Simulation summary

Cs2Cu2ZrTe4 (C222) was studied in r2SCAN+rVV10, where its theoretical minimum direct band gap equals 1.78 eV and its theoretical band gap with SOC equals 1.43 eV. Within hybrid DFT (HSE06), Li4ScUO6 (C2) is found to have a theoretical minimum direct band gap of 3.94 eV. Within hybrid DFT (HSE06), KNaNbBr6 (P-31c) is found to have a theoretical minimum direct band gap of 1.46 eV. As2Se3 (C2/m, monoclinic) was studied in hybrid DFT (HSE06), where its theoretical minimum direct band gap equals 1.18 eV. Measurements on As2Se3 (phase not stated) find a smallest direct gap of 2.2 eV (single crystal, optical absorption and photoconduction). Within hybrid DFT (HSE06), Cl3CrTl (Pnma, orthorhombic) is found to have a theoretical minimum direct band gap of 2.69 eV and a theoretical band gap with SOC of 2.65 eV. As4Ga2SnZn (I-4, tetragonal) was studied in hybrid DFT (HSE06), where its theoretical minimum direct band gap equals 0.95 eV. Within hybrid DFT (HSE06), C11H20N2O2 (Pc, monoclinic) is found to have a theoretical minimum direct band gap of 6.02 eV and a theoretical band gap with SOC of 6.02 eV. Within GW (G₀W₀@r2SCAN), rhombohedral BiAlO3 (R3c) is found to have a theoretical minimum direct band gap of 4.47 eV, a VBM quasiparticle weight Z of 0.77, a quasiparticle residue at the bottom of the conduction band of 0.83, a theoretical band gap with SOC of 4.00 eV and a theoretical minimum vertical band gap in the presence of SOC of 4.06 eV. C12H28N2O4Pd (P-1, triclinic) was studied in hybrid DFT (HSE06), where its theoretical minimum direct band gap equals 4.81 eV and its theoretical band gap with SOC equals 4.71 eV. HoN5Y4 (I4/mmm, tetragonal) was studied in hybrid DFT (HSE06) (remark: 4f levels left out), where its theoretical minimum direct band gap equals 1.17 eV. Within hybrid DFT (HSE06), AsHg3O5 (P21/c, monoclinic) is found to have a theoretical minimum direct band gap of 2.69 eV, a theoretical band gap with SOC of 2.63 eV and a theoretical minimum vertical band gap in the presence of SOC of 2.69 eV. Within GW (G₀W₀@r2SCAN), ReTe2 (P-1) is found to have a theoretical minimum direct band gap of 1.37 eV, a VBM quasiparticle weight Z of 0.77, a quasiparticle residue at the bottom of the conduction band of 0.75, a theoretical band gap with SOC of 0.94 eV and a theoretical minimum vertical band gap in the presence of SOC of 1.30 eV. Within hybrid DFT (HSE06), CrO3Rb2 (C2/c, monoclinic) is found to have a theoretical minimum direct band gap of 3.47 eV. As2GaLiO7 (C2, monoclinic) was studied in GW (G₀W₀@r2SCAN), where its theoretical minimum direct band gap equals 6.23 eV, its VBM quasiparticle weight Z equals 0.78, its quasiparticle residue at the bottom of the conduction band equals 0.84, its theoretical band gap with SOC equals 6.16 eV and its theoretical minimum vertical band gap in the presence of SOC equals 6.24 eV. Ti2Fe2Ru2GaAl (P-4m2) was studied in hybrid DFT (HSE06), where its theoretical minimum direct band gap equals 0.64 eV. CaF2H6Sr3 (F-43m, cubic) was studied in hybrid DFT (HSE06), where its theoretical minimum direct band gap equals 3.20 eV and its theoretical band gap with SOC equals 3.20 eV. Within hybrid DFT (HSE06), C17H19ClN2O3 (C2, monoclinic) is found to have a theoretical minimum direct band gap of 3.92 eV and a theoretical band gap with SOC of 3.84 eV. Within hybrid DFT (HSE06), BaMnSnSe4 (Fdd2) is found to have a theoretical minimum direct band gap of 2.61 eV and a theoretical band gap with SOC of 2.54 eV. Within hybrid DFT (HSE06), BaPd(PO4)2 (C2/m) is found to have a theoretical minimum direct band gap of 3.00 eV and a theoretical band gap with SOC of 2.62 eV. Within hybrid DFT (HSE06), Si3O6At (C2/m) is found to have a theoretical minimum direct band gap of 2.22 eV. Within r2SCAN+rVV10, Sc2Se5Si (C2/m, monoclinic) is found to have a theoretical minimum direct band gap of 1.46 eV. B2 FK was studied in hybrid DFT (HSE06), where its theoretical minimum direct band gap equals 8.94 eV and its theoretical band gap with SOC equals 8.91 eV. Measurements on FK (Fm-3m) find a band gap of 10.5 eV. Measurements on FK (rocksalt, Fm-3m) find a band gap of 10.7 eV. harmunite (CaFe2O4) was studied in hybrid DFT (HSE06), where its theoretical minimum direct band gap equals 2.80 eV. In experiments on it, the band gap is 1.9 eV (orthorhombic). Within hybrid DFT (HSE06), BaCaPb (Pnma) is found to have a theoretical minimum direct band gap of 0.66 eV.